trigonal ZrMn$_2$O$_6$ (P$\bar{3}$1m) (under an applied pressure of 7.5 GPa) was studied in r2SCAN (remark: not the ground state), where its softest optical mode frequency at q = 0 (negative if unstable) equals 209.8 cm-1.
rhombohedral Hf$_2$CAs (R3m) was studied in r2SCAN, where its occupied As 4p band center relative to the Fermi level equals -2.89 eV.
Within r2SCAN, triclinic Ta$_6$S (P$\bar{1}$) (evaluated at temperature T = 300 K) (remark: metallic, and in good metals electrons carry most of the heat; the lattice part leaves out scattering by electrons, so may be too high) is found to have a single-grain lattice thermal conductivity κ$_l$ (a axis, 100 nm grain) of 4.7 W/(m K), a κ$_L$ along b in a single 100 nm grain of 4.0 W/(m K) and a lattice contribution to the thermal conductivity along c within one grain of size 100 nm of 3.6 W/(m K).
The (001) surface plane of orthorhombic Fe$_5$Al$_6$ (Immm) (17.7 Å thick film) was studied in PBEsol, where its surface energy σ equals 2.14 J/m^2.
Within HSE06, the (10-11) surface of SrCd2Sb2 (P-3m1) (ending in Cd over Sb, from the bulk band edges) is found to have a surface ionization energy of 3.93 eV.
LaAlWO6 (P312) was studied in r2SCAN, where its total (electronic + ionic) dielectric constant equals 26.8.
orthorhombic Ge$_2$ON$_2$(110) deposited on cubic AlAs(110) was studied in r2SCAN+rVV10 with HSE06 band edges, where its valence band lineup (Ge$_2$ON$_2$ measured from AlAs) equals -2.12 eV and its conduction band lineup (Ge$_2$ON$_2$ measured from AlAs) equals 0.36 eV.
The (100) surface of BaCaSn₂O₆ (barium calcium tin oxide) (Pmn2₁, no. 31) (terminated by BaCaO₂ over O, from the bulk band edges) was studied in HSE06, where its surface electron affinity (EA) equals 1.77 eV.
ScPd2Bi (Fm-3m) was studied in r2SCAN, where its DOS at E$_F$ equals 0.32 per eV per atom.
cubic PtAg$_3$ (Pm$\bar{3}$m) (uniaxial strain ε = -1% along [001]) was studied in vdW-DF2, where its softest optical mode frequency at q = 0 (negative if unstable) equals 84.00 cm-1.
Within PBEsol+DMFT, the (100) surface plane of tetragonal Ir$_2$NiO$_6$ (P4$_2$/mnm) (4.4 Å thick film) is found to have a maximum long-time d-shell magnetic moment in the paramagnetic phase of 1.424 μB and a largest instantaneous d-shell magnetic moment of 1.715 μB.
Within r2SCAN, nitrogen at an interstitial site in orthorhombic ScFeB$_4$ (Pbam) is found to have a ΔV on adding one N atom of 12.2 Å³ and a change in total magnetization of the cell upon insertion of one N atom of 0.17 μB.